| crystal | space group | method | magnitude of the Am spin magnetic moment with spin-orbit coupling [μ_B] | total spin magnetization with SOC [μB per formula unit] |
|---|---|---|---|---|
| Am₂KCs₂Si₄O₁₄ | #65 | r2SCAN | 4.01 | 8.66 |